{"compound": "Ta2Sr4O9", "space_group": "P6_3/m, hexagonal", "system": "valence-band holes", "method": "r2SCAN + SOC", "remark": "The holes are so heavy that they may hop rather than move in bands, which the calculation assumes", "Seebeck coefficient α for a doping density of 1e+18/cm³ at 600 K [μV/K]": 802, "Seebeck coefficient α for a doping density of 1e+19/cm³ at 600 K [μV/K]": 603, "Seebeck coefficient α for a doping density of 1e+20/cm³ at 600 K [μV/K]": 405, "Seebeck coefficient α for a doping density of 1e+21/cm³ at 600 K [μV/K]": 205}
{"compound": "Au2Nb3", "space_group": "I4/mmm, tetragonal", "method": "r²SCAN", "lowest Γ-point phonon frequency excluding acoustic modes (imaginary reported as negative) [cm-1]": 91.92}
{"compound": "junction between AlSb and In0.25Ga0.75As0.0625Sb0.9375 grown on AlSb(001)", "method": "HSE06 + SOC", "conduction band lineup (In0.25Ga0.75As0.0625Sb0.9375 measured from AlSb) [eV]": -0.746, "valence band lineup (AlSb measured from In0.25Ga0.75As0.0625Sb0.9375) [eV]": -0.481, "calculated energy gap of AlSb [eV]": 1.543, "calculated energy gap of In0.25Ga0.75As0.0625Sb0.9375 [eV]": 0.317}
{"compound": "Ni2YSiP(100) surface", "space_group": "I4mm, tetragonal", "system": "7.7 Å thick film", "method": "WC", "calculated E_gap [eV]": 0.00}
{"compound": "Dy4AsS3", "space_group": "Pm-3m", "method": "r2SCAN with the coupling to phonons", "r2SCAN electronic specific heat coefficient γ, including any spin-orbit correction [mJ/(mol K²)]": 10.33}
{"compound": "Ga2ZnSe2S2", "space_group": "C2, monoclinic", "method": "r²SCAN", "dimensionless Fröhlich coupling strength for electrons": 0.506, "electron polaron binding energy [meV]": 18, "electron polaron mass [m_e]": 0.23, "dimensionless Fröhlich hole–phonon coupling constant": 0.949, "binding energy of the hole polaron [meV]": 33, "hole polaron effective mass [m_e]": 0.62}
{"compound": "TiU3K4N8", "space_group": "C2, monoclinic", "method": "r²SCAN", "hull distance [meV atom⁻¹]": 35, "cohesion energy [eV/atom]": 5.09, "ρ [g/cc]": 6.53, "formation energy per atom including spin-orbit coupling [eV/atom]": -1.199}
{"compound": "Ba2NiSbN", "space_group": "P4/mmm", "method": "r2SCAN+rVV10", "density of states at the Fermi level [per eV per atom]": 0.32}
{"compound": "Li14P2O3N6", "space_group": "P-3, trigonal", "system": "valence-band holes", "method": "r2SCAN + SOC", "Seebeck coefficient α for a doping density of 1e+18/cm³ at 900 K [μV/K]": 850, "Seebeck coefficient α for a doping density of 1e+19/cm³ at 900 K [μV/K]": 652, "Seebeck coefficient α for a doping density of 1e+20/cm³ at 900 K [μV/K]": 453, "Seebeck coefficient α for a doping density of 1e+21/cm³ at 900 K [μV/K]": 252}
{"compound": "LaRhGeF", "space_group": "P4/nmm", "method": "r²SCAN", "absorptive part of the interband relative permittivity at 3 eV": 7.3, "absorptive part of the interband relative permittivity at 5 eV": 5.0}
{"compound": "Sn2GeSeTe2", "space_group": "P3m1, trigonal", "system": "Bi incorporated on the Se sublattice (next to 6 Sn), on 1 of 6 sublattice sites", "method": "PET-OMat-S (machine-learned potential)", "substitution energy E_sub [eV]": 1.31}
{"compound": "CuAgGeSe3", "space_group": "Cc, monoclinic", "method": "r²SCAN", "shear modulus G [GPa]": 21, "tensile modulus [GPa]": 56}
{"compound": "GdCI", "space_group": "C2/m", "method": "r2SCAN+rVV10", "net magnetization [μB per atom]": 0.00}
{"compound": "In6Ti5", "space_group": "C2/m, monoclinic", "system": "vanadium incorporated on the Ti sublattice (site 2 of 3), on 1 of 15 sublattice sites", "method": "HSE06", "remark": "doubtful", "total magnetic moment per cell [μ_B]": 2.276}
{"compound": "Sc6GeSi2S3", "space_group": "C2/m, monoclinic", "method": "HSE06", "calculated E_gap [eV]": 0.00}
{"compound": "Ni4NbTi4P4", "space_group": "I4/m, tetragonal", "method": "r²SCAN", "Drude plasma energy ħΩ_p [eV]": 2.76, "square root of the mean-square Fermi velocity [×10⁵ m/s]": 2.19, "product of electrical resistivity ρ and carrier mean free path λ [×10⁻¹⁶ Ω m²]": 15.5, "ħω_p,min [eV]": 2.56, "ωp,max [eV]": 3.11, "electrical resistivity times electron mean free path (ρ·λ) for transport along the best axis [×10⁻¹⁶ Ω m²]": 12.8}